Computed values

diamond (C), substitutional O next to substitutional As; HSE06 (remark: As_C–O_C(0) has rearranged away from the named sites); (+1/0) level relative to the valence band maximum: 1.86 eV; (+1/0) level's depth below the conduction band minimum: 3.44 eV
orthorhombic Al₆Co [Cmcm, No. 63]; r²SCAN; interband imaginary permittivity ε″ at 3 eV: 27; interband imaginary permittivity ε″ at 5 eV: 6.0
CaZnSn [P63/mmc]; HSE06+SOC; undoped electrical conductivity over relaxation time along the a axis at 300 K: 50 ×10¹⁸ per Ω m s; undoped electrical conductivity over relaxation time along the a axis at 600 K: 52 ×10¹⁸ per Ω m s; undoped electrical conductivity over relaxation time along the a axis at 900 K: 56 ×10¹⁸ per Ω m s; conductivity-to-relaxation-time ratio (undoped, c direction, 300 K): 9.4 ×10¹⁸ per Ω m s; conductivity-to-relaxation-time ratio (undoped, c direction, 600 K): 12 ×10¹⁸ per Ω m s; conductivity-to-relaxation-time ratio (undoped, c direction, 900 K): 16 ×10¹⁸ per Ω m s
tetragonal Ga₂ZnSiAs₄ [I4̄2m, No. 121], O interstitial; the study of a defect in DD-RSH-CAM (with r²SCAN's lattice and size correction); DD-RSH-CAM acceptor transition level of the defect relative to the valence band maximum: 1.46 eV; min(E_T − E_V, E_C − E_T) for the deepest defect level in DD-RSH-CAM: 0.36 eV
orthorhombic RuScSi₂ [Pnma, No. 62]; r²SCAN; bulk resistivity times mean free path along the axis where the product is largest: 34.0 ×10⁻¹⁶ Ω m²
Rb3InNp3S8 [R-3m]; r²SCAN+rVV10; Np 5f orbital occupancy per atom: 4.1; neptunium 5f band centre (filled states only, Fermi level at zero): -0.94 eV; S 3p orbital occupancy per atom: 4.7; sulfur 3p band centre (filled states only, Fermi level at zero): -3.01 eV
trigonal Mn₂FeC₆N₆ [P3̄1m, No. 162]; HSE06; ε_∞: 3.55; index of refraction (n): 1.88; refractive index anisotropy (Δn): 0.148; electronic zero-frequency reflectivity R(0): 0.094; electronic part of the polarisability (α_el): 21.8 Å³ per formula unit
cubic FeMnTiSb [F4̄3m, No. 216]; r²SCAN (remark: has imaginary modes; without LO-TO splitting); maximum zone-center phonon frequency (no LO-TO splitting): 218 1/cm
tetragonal ordered CaMg₀.₅Zn₀.₅ [P4/mmm, No. 123]; r²SCAN; ε_1 at 633 nm: -6.6; imaginary part of the dielectric function at 633 nm: 9.2
orthorhombic Rh₄Mn₃Mg [Pmmm, No. 47]; r²SCAN; bulk modulus B_0: 163 GPa
orthorhombic SnGaHf [Cmcm, No. 63]; r²SCAN; zz component of the Hf electric-field-gradient tensor in its principal axis system: -7.08 ×10²¹ V/m²; electric field gradient asymmetry η at the hafnium nucleus: 0.44; Hf quadrupolar coupling constant C_Q (absolute value): 577 MHz; Hf NQR frequency ν_NQR (highest line): 121 MHz; zz component of the Ga electric-field-gradient tensor in its principal axis system: 6.56 ×10²¹ V/m²; electric field gradient asymmetry η at the gallium nucleus: 0.63
wurtzite AlP [P6₃mc, No. 186]; GW (G0W0@PBEsol); calculated band gap: 2.71 eV; vs experiment: AlP (phase not stated): band gap = 2.45 eV (approximate)
orthorhombic Sn₂InPd₄Sb [Pmm2, No. 25]; HSE06; bulk modulus B_0: 114 GPa
orthorhombic ordered TaAs₀.₅P₀.₅ [Imm2, No. 44]; PBEsol (remark: doubtful); resistivity ρ at 300 K: 22.3 uOhm cm
triclinic MoTlH₂Br₈ [P1̄, No. 2]; r²SCAN+U+rVV10; magnetic moment: 0.08 μ_B/atom
orthorhombic Au₅RuLa₆ [Immm, No. 71]; r²SCAN; formation energy from the elements: -0.72 eV atom⁻¹
tetragonal PbCo₄Mn₃ [P4/mmm, No. 123]; WC; magnetic moment: 1.65 μ_B/atom
Sc5Pt2Au3PbSn2Bi2 [P63mc]; HSE06; mean atomic volume: 21.9 Å³ per atom
SrBiO2I [Cmcm], holes; HSE06+SOC; (S²σ/τ)_max at T = 300 K: 21 ×10¹⁰ W/(m K² s); (S²σ/τ)_max at T = 600 K: 33 ×10¹⁰ W/(m K² s); (S²σ/τ)_max at T = 900 K: 40 ×10¹⁰ W/(m K² s)
monoclinic TeOF₂ [P2₁, No. 4]; r²SCAN+rVV10 and r²SCAN; electron polaron coupling constant α: 5.44; electron-polaron binding energy E_b: 284 meV; hole Fröhlich parameter α_h: 6.85; average energy of the polar longitudinal-optic modes: 49 meV
tetragonal Sc₄Y₂Ge₃O₂ [I4/mmm, No. 139]; r²SCAN; density of states at the Fermi level: 0.47 per eV per atom
monoclinic Cu₂SeBr₃ [C2/m, No. 12]; r²SCAN+rVV10; formation energy from the elements: -0.27 eV atom⁻¹
RbTl2F8 [C2/m]; r²SCAN; smallest fluorine–fluorine separation d_min: 1.94 angstrom; minimum thallium–fluorine bond distance d_min: 2.14 angstrom; minimum rubidium–fluorine bond distance d_min: 2.92 angstrom
rhombohedral Ti₄Hg₃CaO₁₂ [R3, No. 146]; r²SCANh; magnetic moment: 0.00 μ_B/atom
hexagonal Cd₃Tb [P6₃/mmc, No. 194]; r²SCAN; electron–phonon coupling constant λ: 0.42; share of the total EPC constant due to the three lowest-frequency phonon branches: 31 %; T_c (superconducting, no 4f moments): 0.20 K; anisotropic superconducting T_c neglecting 4f magnetic moments: 0.21 K; T_c (McMillan, no 4f moments): 0.24 K; Allen-Dynes superconducting critical temperature in the absence of 4f moments: 0.24 K
monoclinic SnCd₂Cs₂Te₄ [C2/m, No. 12]; r²SCAN+SOC; formation energy from the elements: -0.79 eV atom⁻¹
tetragonal Hg₂CuBS₄ [I4̄, No. 82]; r²SCAN shifted to the HSE06 gap; calculated absorption edge offset above E_g: 0.02 eV; photon energy hν at the 10 per micron onset of direct absorption: 2.30 eV; α_direct at λ = 589 nm: 7.7 per μm; limiting efficiency of a 0.5-micrometre-thick solar cell based on the direct absorption spectrum: 31.8 %
FeAlF6 [R-3]; r²SCAN+U; E_above_hull: 13 meV/atom; mass per unit volume: 3.51 g/cm^3
hexagonal Mo₄BS₈Cl₃ [P6̄, No. 174]; HSE06; calculated lowest direct bandgap: 2.17 eV
tetragonal Al₄Ru₅Ta [P4/mmm, No. 123]; PBEsol; DOS near E_F (about ±0.2 eV): 0.593 states/eV per atom; arithmetic mean of the Voigt and Reuss shear moduli: 117.5 GPa; polycrystalline Young's modulus (Hill): 300.8 GPa; C11: 376.3 GPa; C12: 154.8 GPa; C13: 152.7 GPa
orthorhombic Zn₉Ni₂Sc₃ [Immm, No. 71]; r²SCAN; shear modulus of elasticity: 31 GPa; Young's modulus of elasticity: 84 GPa
hexagonal Ta₄CsTe₈ [P6̄m2, No. 187]; r²SCAN+rVV10; shear modulus of elasticity: 13 GPa; Young's modulus of elasticity: 34 GPa